Simulation summary

formula, space group, method, result
Sr2PdIn6, #164, r2SCAN, energy above hull 77 meV/atom; cohesive energy 2.95 eV/atom; states at Fermi level 0.47 per eV per atom; unenhanced Sommerfeld coefficient 9.90 mJ/(mol K²); density 6.80 g/cm³
CoRuAlGe, F-43m, r2SCAN, energy above hull 98 meV/atom; cohesive energy 4.97 eV/atom; states at Fermi level 0.28 per eV per atom; unenhanced Sommerfeld coefficient 2.68 mJ/(mol K²); density 8.62 g/cm³
NbWB3, Cmcm, r2SCAN, energy above hull 0.0 meV/atom; cohesive energy 7.20 eV/atom; states at Fermi level 0.31 per eV per atom; unenhanced Sommerfeld coefficient 3.65 mJ/(mol K²); density 10.63 g/cm³; formation energy with spin-orbit coupling -0.596 eV/atom
Ca2CuAl2, #71, r2SCAN, energy above hull 47 meV/atom; cohesive energy 3.30 eV/atom; states at Fermi level 0.44 per eV per atom; unenhanced Sommerfeld coefficient 5.20 mJ/(mol K²); density 2.86 g/cm³
Sc4W2Sn3C3, #15, r2SCAN, energy above hull 0.0 meV/atom; cohesive energy 5.96 eV/atom; states at Fermi level 0.24 per eV per atom; unenhanced Sommerfeld coefficient 6.7 mJ/(mol K²); density 7.92 g/cm³; formation energy with spin-orbit coupling -0.566 eV/atom
Y5Cu2Au3Al15, I4mm, r2SCAN, energy above hull 1 meV/atom; cohesive energy 4.29 eV/atom; states at Fermi level 0.23 per eV per atom; unenhanced Sommerfeld coefficient 13.8 mJ/(mol K²); density 5.51 g/cm³; formation energy with spin-orbit coupling -0.596 eV/atom
Nb2Rh3In, P4/mmm, r2SCAN, energy above hull 31 meV/atom; cohesive energy 5.73 eV/atom; states at Fermi level 0.72 per eV per atom; unenhanced Sommerfeld coefficient 10.14 mJ/(mol K²); density 10.58 g/cm³
Ag5NpO5, #12, r2SCAN, energy above hull 78 meV/atom; cohesive energy 4.10 eV/atom; states at Fermi level 0.012 per eV per atom; unenhanced Sommerfeld coefficient 0.3 mJ/(mol K²); density 8.97 g/cm³; formation energy with spin-orbit coupling -1.143 eV/atom
Ca2RhPdZn, #44, r2SCAN, energy above hull 0.0 meV/atom; cohesive energy 3.65 eV/atom; states at Fermi level 0.35 per eV per atom; unenhanced Sommerfeld coefficient 4.10 mJ/(mol K²); density 5.72 g/cm³
HfZr2Bi, I-4, r2SCAN, energy above hull 41 meV/atom; cohesive energy 5.28 eV/atom; states at Fermi level 0.55 per eV per atom; unenhanced Sommerfeld coefficient 5.24 mJ/(mol K²); density 9.94 g/cm³; formation energy with spin-orbit coupling -0.249 eV/atom
La2FeCo3Si4, #115, r2SCAN, energy above hull 18 meV/atom; cohesive energy 5.14 eV/atom; states at Fermi level 0.55 per eV per atom; unenhanced Sommerfeld coefficient 13.0 mJ/(mol K²); density 6.30 g/cm³
CuGeAsSe, #160, r2SCAN, energy above hull 0.0 meV/atom; cohesive energy 3.48 eV/atom; states at Fermi level 0.12 per eV per atom; unenhanced Sommerfeld coefficient 1.12 mJ/(mol K²); density 5.54 g/cm³
LiNb2OTe4Cl10, P1, r²SCAN+rVV10, energy above hull 28 meV/atom; cohesive energy 3.63 eV/atom; states at Fermi level 0.22 per eV per atom; unenhanced Sommerfeld coefficient 9.4 mJ/(mol K²); density 3.74 g/cm³; formation energy with spin-orbit coupling -1.345 eV/atom
Ti2VPdN, P4/mmm, r2SCAN, energy above hull 17 meV/atom; cohesive energy 5.61 eV/atom; states at Fermi level 0.34 per eV per atom; unenhanced Sommerfeld coefficient 3.95 mJ/(mol K²); density 6.68 g/cm³
Ba2MgZn5, #1, r2SCAN, energy above hull 54 meV/atom; cohesive energy 1.81 eV/atom; states at Fermi level 0.48 per eV per atom; unenhanced Sommerfeld coefficient 9.04 mJ/(mol K²); density 5.18 g/cm³
Cs4La3PaS8, #166, r²SCAN+rVV10, energy above hull 19 meV/atom; cohesive energy 5.02 eV/atom; states at Fermi level 0.48 per eV per atom; unenhanced Sommerfeld coefficient 18.2 mJ/(mol K²); density 4.74 g/cm³; formation energy with spin-orbit coupling -2.065 eV/atom
Mg4CoSn, #71, r2SCAN, energy above hull 84 meV/atom; cohesive energy 2.52 eV/atom; states at Fermi level 0.19 per eV per atom; unenhanced Sommerfeld coefficient 2.70 mJ/(mol K²); density 3.70 g/cm³; formation energy with spin-orbit coupling -0.046 eV/atom
La6Zn7, #166, r2SCAN, energy above hull 95 meV/atom; cohesive energy 2.86 eV/atom; states at Fermi level 0.85 per eV per atom; unenhanced Sommerfeld coefficient 26.1 mJ/(mol K²); density 6.87 g/cm³
EuMgSi, #62, r2SCAN, energy above hull 0.0 meV/atom; cohesive energy 3.37 eV/atom; states at Fermi level 0.43 per eV per atom; unenhanced Sommerfeld coefficient 3.06 mJ/(mol K²); density 4.76 g/cm³
YMg7, #139, r2SCAN, energy above hull 10 meV/atom; cohesive energy 2.05 eV/atom; states at Fermi level 0.48 per eV per atom; unenhanced Sommerfeld coefficient 9.04 mJ/(mol K²); density 2.24 g/cm³
EuYCl4, #15, r²SCAN+rVV10, energy above hull 52 meV/atom; cohesive energy 4.59 eV/atom; states at Fermi level 0.07 per eV per atom; unenhanced Sommerfeld coefficient 0.96 mJ/(mol K²); density 4.28 g/cm³
NaCu2HgF8, I422, r2SCAN, energy above hull 31 meV/atom; cohesive energy 3.28 eV/atom; states at Fermi level 0.45 per eV per atom; unenhanced Sommerfeld coefficient 12.7 mJ/(mol K²); density 5.62 g/cm³; formation energy with spin-orbit coupling -1.910 eV/atom
Y4Nb2Sn3C3, C2/c, r2SCAN, energy above hull 82 meV/atom; cohesive energy 5.82 eV/atom; states at Fermi level 0.38 per eV per atom; unenhanced Sommerfeld coefficient 10.8 mJ/(mol K²); density 6.59 g/cm³; formation energy with spin-orbit coupling -0.661 eV/atom
ScMg4, I4/mmm, r2SCAN, energy above hull 4 meV/atom; cohesive energy 2.20 eV/atom; states at Fermi level 0.50 per eV per atom; unenhanced Sommerfeld coefficient 5.95 mJ/(mol K²); density 2.06 g/cm³